First-principles data

Calculations on B2AsN (R3m, rhombohedral) with SevenNet-l3i5 (machine-learned potential) yield a conventional cell volume (hexagonal axes, Z = 6) of 230.3 Å³. With PET-MAD-S 1.6 (machine-learned potential), we obtain for CdSn3TeSe3 (Amm2, orthorhombic) a conventional cell volume of 444.4 Å³, a number of formula units Z of 2 and a volume per atom of 27.77 Å³. Calculations on Ba2Pb4TiO8 (I4/mmm) with MACE-MPA-0 (machine-learned potential) yield a conventional cell volume of 569.9 Å³ and a number of formula units Z of 2. With DFT (r2SCAN), we obtain for PdNiGe2 (Pmc21) a conventional cell volume of 117.7 Å³ and a number of atoms in the cell of 8. With r2SCAN+rVV10, we obtain for RbMg2Cd2As3 (R-3m, rhombohedral) a conventional cell volume (hexagonal axes) of 625.7 Å³, a number of formula units Z of 3 and a volume per atom of 26.07 Å³. Calculations on V4C2SSe (P-6m2, hexagonal) with DFT-PBEsol yield a conventional cell volume of 90.90 Å³ and a number of formula units Z of 1. With r2SCAN+rVV10, we obtain for Pb5SiC2 (R3m, rhombohedral) a conventional cell volume (hexagonal axes, 24 atoms) of 602.9 Å³ and a volume per atom of 25.12 Å³. Calculations on La3CoGa3Ge2 (P-62m, hexagonal) with MACE-MPA-0 (machine-learned potential) yield a conventional cell volume (Z = 1) of 198.0 Å³. With r2SCAN+rVV10, we obtain for LuHSe (P-6m2, hexagonal) a conventional cell volume (3 atoms) of 46.17 Å³. Calculations on γ-CuBr with DFT-PBEsol yield a conventional cell volume (8 atoms) of 174.7 Å³ and a volume per atom of 21.84 Å³. With DFT (r2SCAN), we obtain for Pt2In3 (P63/mmc, hexagonal) a conventional cell volume (Z = 2) of 214.6 Å³. With GFN1-xTB (tight binding), we obtain for Ga3PAs2 (P63mc, hexagonal) a conventional cell volume of 281.9 Å³ and a number of atoms in the cell of 12. With r2SCAN+rVV10, we obtain for C8H5CuN7O2 (P-1) a conventional cell volume (Z = 2) of 496.8 Å³ and a volume per atom of 10.80 Å³. Calculations on cubic Laves phase LuAl2 with DFT-PBEsol yield a conventional cell volume of 451.5 Å³, a number of atoms in the cell of 24 and a volume per atom of 18.81 Å³. Calculations on AuPO4 (C2/c, monoclinic) with hybrid DFT (HSE06) yield a conventional cell volume of 352.1 Å³ and a number of formula units Z of 4. With DFT-PBEsol, we obtain for YZnAl (P-62m, hexagonal) a conventional cell volume of 179.4 Å³, a number of formula units Z of 3 and a volume per atom of 19.93 Å³. Calculations on Rb2PbZnI6 (R3) with r2SCAN+rVV10 yield a conventional cell volume (hexagonal axes) of 1357 Å³ and a number of formula units Z of 3. With r2SCAN+rVV10, we obtain for HTeSe2 (C2/m, monoclinic) a conventional cell volume of 389.1 Å³ and a number of atoms in the cell of 16. Calculations on Ca2Co3Au (R-3m) with DFT-PBEsol yield a conventional cell volume (hexagonal axes, 18 atoms) of 291.1 Å³ and a volume per atom of 16.17 Å³. With DFT-PBE, we obtain for Si2(CN2)N2 (Aea2) a conventional cell volume of 379.4 Å³, a number of atoms in the cell of 28 and a volume per atom of 13.55 Å³. Calculations on W3MoO8 (Pmm2, orthorhombic) with rVV10 yield a conventional cell volume (12 atoms) of 140.7 Å³. Calculations on α-Ga2O3 (R-3c, rhombohedral) with DFT (LDA) yield a conventional cell volume (hexagonal axes) of 290.8 Å³, a number of formula units Z of 6 and a volume per atom of 9.694 Å³. With DFT-PBEsol, we obtain for BC8 Sn a conventional cell volume (16 atoms) of 502.3 Å³. With DFT-PBEsol, we obtain for TiIrP (F-43m, cubic) a conventional cell volume (Z = 4) of 189.3 Å³. With r2SCAN+rVV10, we obtain for PbCrO4 (P21/c, monoclinic) a conventional cell volume of 341.0 Å³ and a number of formula units Z of 4. With DFT-PBEsol, we obtain for rock-salt ScN (Fm-3m) a conventional cell volume (8 atoms) of 89.08 Å³. Calculations on RbOCN (Pbcm, orthorhombic) with r2SCAN+rVV10 yield a conventional cell volume of 281.0 Å³ and a number of formula units Z of 4. With MACE-MPA-0 (machine-learned potential), we obtain for Ti2WMn3 (P4/mmm, tetragonal) a conventional cell volume of 79.86 Å³ and a number of formula units Z of 1. Calculations on Gd3ScO6 (Cmc21, orthorhombic) with DFT (r2SCAN) yield a conventional cell volume of 562.4 Å³, a number of formula units Z of 4 and a volume per atom of 14.06 Å³. With DFT (r2SCAN), we obtain for Zr3Co3Zn2Hg (Amm2, orthorhombic) (remark: doubtful) a conventional cell volume of 288.6 Å³ and a number of formula units Z of 2. Calculations on CuPt-ordered GaAlAs2 (R3m) with PET-OMat-S (machine-learned potential) yield a conventional cell volume (hexagonal axes) of 284.1 Å³ and a number of formula units Z of 3. With DFT-PBEsol, we obtain for Tl4Se3S (Fmm2, orthorhombic) a conventional cell volume (32 atoms) of 865.8 Å³.